At the r²SCAN level, HfPd4Zn2Ga (P4/mmm, #123) shows a states at the Fermi level of 0.45 per eV per atom.